{"formula": "In3Al2N5", "sg": "Pna21", "xc": "r2SCAN meta-GGA", "ΔEf [eV per atom]": -0.70}